First-principles data

| compound | space group | functional | result |
|---|---|---|---|
| GaMo5Nb6 | Immm, orthorhombic | r²SCAN | energy above hull (E_hull) 41 meV atom⁻¹; E_coh per atom 5.96 eV/atom; electronic density of states at the Fermi level N(EF) 0.56 per eV per atom; unrenormalized Sommerfeld coefficient γ0 15.8 mJ/(mol K²); D_calc 9.18 g cm⁻³ |
| Bi8Cu3Y4 | P-4m2, tetragonal | r²SCAN+rVV10 | energy above hull (E_hull) 68 meV atom⁻¹; E_coh per atom 3.88 eV/atom; electronic density of states at the Fermi level N(EF) 0.31 per eV per atom; unrenormalized Sommerfeld coefficient γ0 10.8 mJ/(mol K²); D_calc 9.60 g cm⁻³; ΔEf with SOC -0.524 eV/atom |
| CuAg12Au5 | C2/m | r²SCAN | energy above hull (E_hull) 24 meV atom⁻¹; E_coh per atom 3.12 eV/atom; electronic density of states at the Fermi level N(EF) 0.23 per eV per atom; unrenormalized Sommerfeld coefficient γ0 9.7 mJ/(mol K²); D_calc 12.68 g cm⁻³; ΔEf with SOC -0.036 eV/atom |
| NbSe2Te | P2/m, monoclinic | r²SCAN+rVV10 | energy above hull (E_hull) 106 meV atom⁻¹; E_coh per atom 4.32 eV/atom; electronic density of states at the Fermi level N(EF) 0.52 per eV per atom; unrenormalized Sommerfeld coefficient γ0 4.92 mJ/(mol K²); D_calc 6.11 g cm⁻³; ΔEf with SOC -0.653 eV/atom |
| Nb2RhTa | P4_2/mmc, tetragonal | r²SCAN | energy above hull (E_hull) 0.0 meV atom⁻¹; E_coh per atom 6.90 eV/atom; electronic density of states at the Fermi level N(EF) 0.49 per eV per atom; unrenormalized Sommerfeld coefficient γ0 4.64 mJ/(mol K²); D_calc 11.45 g cm⁻³; ΔEf with SOC -0.336 eV/atom |
| Mg2NbPt9 | P4/mmm, tetragonal | r²SCAN | energy above hull (E_hull) 3 meV atom⁻¹; E_coh per atom 5.78 eV/atom; electronic density of states at the Fermi level N(EF) 0.73 per eV per atom; unrenormalized Sommerfeld coefficient γ0 20.5 mJ/(mol K²); D_calc 17.16 g cm⁻³; ΔEf with SOC -0.669 eV/atom |
| Pr3Cu2CmO8 | P4mm, tetragonal | r²SCAN | energy above hull (E_hull) 0.0 meV atom⁻¹; electronic density of states at the Fermi level N(EF) 0.18 per eV per atom; unrenormalized Sommerfeld coefficient γ0 0.52 ×10⁻⁴ k_B/K per atom; D_calc 7.93 g cm⁻³; μ_net without 4f moments 0.00 μB per formula unit |
| La12Ga5Al | Immm | r²SCAN | energy above hull (E_hull) 51 meV atom⁻¹; E_coh per atom 4.03 eV/atom; electronic density of states at the Fermi level N(EF) 0.89 per eV per atom; unrenormalized Sommerfeld coefficient γ0 37.6 mJ/(mol K²); D_calc 5.92 g cm⁻³ |